Computed values

Q: What does SevenNet-0 (machine-learned potential) give for Mo₁₂IrPt₃ (Fm3̄, no. 202)?
A: The cell volume is 1010 Å³, the number of formula units Z is 4 and the volume per atom is 15.78 Å³.

Task: estimate the DFT (PBE) result for TaW₂CN₂ (Amm2, no. 38).
Answer: cell volume (Z = 2) 127.4 Å³

Task: estimate the r2SCAN+D3(BJ) result for Sc₂Si₄O₁₁ (P1̄, no. 2).
Answer: cell volume 242.6 Å³ and number of formula units Z 1

Q: What does hybrid DFT (HSE06) give for Cu₃Al₃SeS₅ (P31m, no. 157)?
A: The cell volume (12 atoms) is 232.2 Å³ and the volume per atom is 19.35 Å³.

Task: estimate the DFT (r2SCAN) result for WPdP₈ (P3̄1c, no. 163).
Answer: cell volume (Z = 2) 308.2 Å³

Task: estimate the HISS result for Y3C (Immm).
Answer: cell volume 207.5 Å³ and number of atoms in the cell 8

Task: estimate the OFR2 result for HgCd3S2Se2 (R3m).
Answer: cell volume (hexagonal axes) 642.1 Å³ and number of formula units Z 3

Task: estimate the PET-OMAD-S (machine-learned potential) result for ZnCN₂ (R3̄m, no. 166).
Answer: cell volume (hexagonal axes) 126.2 Å³ and number of formula units Z 3

Q: What does r2SCAN+rVV10 give for Ag5NpCl12 (P-1)?
A: The cell volume is 443.2 Å³ and the number of formula units Z is 1.

Task: estimate the DFT (r2SCAN) result for Mg₄Cu₃Zn₁₁ (P1̄, no. 2).
Answer: cell volume 267.3 Å³ and number of atoms in the cell 18

Task: estimate the DFT (PBEsol) result for CsLuTe₂ (R3̄m, no. 166).
Answer: cell volume (hexagonal axes, Z = 3) 438.9 Å³ and volume per atom 36.58 Å³

Task: estimate the DFT (PBE) result for Mg₃Nb₂O₈ (R3̄m, no. 166).
Answer: cell volume (hexagonal axes, 39 atoms) 480.5 Å³ and volume per atom 12.32 Å³

Task: estimate the rVV10 result for B4N3Sb (C2/m).
Answer: cell volume (Z = 4) 417.8 Å³

Q: What does DFT (PBE) give for rock salt CsF (Fm3̄m, no. 225)?
A: The cell volume is 227.8 Å³ and the number of atoms in the cell is 8.

Task: estimate the r2SCAN-L result for NaAgCdSe₂ (P3m1, no. 156).
Answer: cell volume (Z = 1) 120.8 Å³

Task: estimate the DFT (PBEsol) result for stannite Cu₂ZnSnSe₄.
Answer: cell volume (Z = 2) 362.3 Å³

Task: estimate the vdW-DF-cx result for Cs₂HfBr₂Cl₃I (Fmm2, no. 42).
Answer: cell volume (36 atoms) 1258 Å³

Task: estimate the SevenNet-l3i5 (machine-learned potential) result for Nb₂W₂CN (I4̄m2, no. 119).
Answer: cell volume (12 atoms) 157.0 Å³

Q: What does DFT (PBEsol) give for Cu₄Co₈Sn₃Si (R3̄m, no. 166)?
A: The cell volume (hexagonal axes) is 576.8 Å³, the number of atoms in the cell is 48 and the volume per atom is 12.02 Å³.

Task: estimate the DFT (r2SCAN) result for In₂AlGa₃N₆ (P1, no. 1).
Answer: cell volume 149.4 Å³ and number of atoms in the cell 12

Q: What does PET-OMAD-S (machine-learned potential) give for HfPt2 (I4/mmm)?
A: The cell volume (Z = 2) is 100.7 Å³.

Task: estimate the DFT (PBEsol) result for Ag3Cu4 (I4/mmm).
Answer: cell volume 191.0 Å³, number of atoms in the cell 14 and volume per atom 13.64 Å³

Q: What does DFT (r2SCAN) give for eta-AuSn₄ (Ccce, no. 68)?
A: The cell volume (20 atoms) is 510.7 Å³.

Q: What does DFT (PBEsol) give for Ti₄AlC₂S (P6̄m2, no. 187)?
A: The cell volume is 103.1 Å³, the number of atoms in the cell is 8 and the volume per atom is 12.89 Å³.